Calculated properties

Crystal; Symmetry; Method; Remark; Formation energy from the elements [eV per atom]; experiment
PrNbO4; C2/c; r2SCAN; -; -3.38; -
trigonal Ag₃Ga₂; P3̄m1; MS-B86bl; -; 0.00; -
monoclinic LiTl₂NpCl₆; P2₁/c; r2SCAN+U; -; -1.85; -
MnSnVCl6; P-31c; r2SCAN+U+rVV10; -; -1.44; -
tetragonal Hf₂Ni₂Au; P4/mbm; LDA; doubtful: it includes the strain energy of another functional's geometry; -0.63; -
Zr2GeTe; P63/mmc; PBEsol; -; -0.96; -
orthorhombic Ca₁₂MgCu₅; Immm; r2SCAN; -; -0.04; -
cubic LiAu₂; Fd3̄m; LDA; doubtful: it includes the strain energy of another functional's geometry; -0.30; -
monoclinic Mg₅VO₆; C2/m; r2SCAN+U; -; -2.88; -
hexagonal Rb₂NaAs; P6₃/mmc; WC; doubtful: it includes the strain energy of another functional's geometry; -0.33; -
cubic Mg₃Si₆P₈; P4₃32; r2SCAN; -; -0.41; -
cubic Cs₂SnI₆; Fm3̄m; LAK; -; -1.01; -
La2Rh4PtSn3; P-4m2; r2SCAN; -; -0.75; -
BaZnAl3; I4mm; MACE-MPA-0 (machine-learned potential); -; -0.26; -
monoclinic MgCuIn₃; P2₁/c; r2SCAN; -; -0.04; -
tetragonal LiNiCoF₆; P4₂nm; r2SCAN+U; -; -2.45; -
orthorhombic Sc₈SnPb₃N₂; Amm2; r2SCAN+SOC; doubtful: it includes the strain energy of another functional's geometry; -1.11; -
orthorhombic BaAg₂HfSe₄; I222; HSE06; -; -1.18; -
triclinic Cu₂In₂STe₂Se; P1; PET-MAD-S 1.6 (machine-learned potential); -; -0.47; -
monoclinic TiSTe; P2/m; r2SCAN+rVV10; -; -1.21; -
orthorhombic Cu₂ZnSnS₂Se₂; Fmm2; MACE-MPA-0 (machine-learned potential); -; -0.43; -
SrCaYBiO6; P-1; r2SCAN; -; -2.67; -
monoclinic Ga₅Ge₃; C2/m; r2SCAN; -; 0.05; -
rhombohedral Ba₆RhAgAu₂; R3; r2SCAN; -; -0.42; -
trigonal Cs₂PoF₆; P3̄m1; r2SCAN; -; -2.73; -
Zn2SiO4-V; Imma; vdW-DF-cx; doubtful: it includes the strain energy of another functional's geometry; -2.08; Zn2SiO4 (R-3): formation enthalpy -1643.1 kJ/mol (298 K)
cubic PbPtS; P2₁3; r2SCAN; -; -0.46; -
Ba3Ga2O6; I4/mmm; SevenNet-l3i5+D3(BJ) (machine-learned potential); -; -2.39; -
FePdCl6; C2/c; r2SCAN+U+rVV10; -; -0.81; -
monoclinic Cu₂ZnSiTe₂Se₂; C2; r2SCAN; -; -0.34; -
rhombohedral MgIn₄SnS₈; R3m; r2SCAN; -; -0.79; -
HfTiIr2; Cmcm; r2SCAN; -; -0.93; -